Computed values

When Y2S (P4/nmm) is calculated with r²SCAN+rVV10, the C11 is 128 GPa, the C12 is 58.4 GPa, the C13 is 41.4 GPa, the C33 is 102 GPa, the C44 is 44.3 GPa and the C66 is 75.1 GPa.
We ran r²SCAN+rVV10 on La2FeS4 (C2/m) and found that its calculated E_gap is 0.38 eV.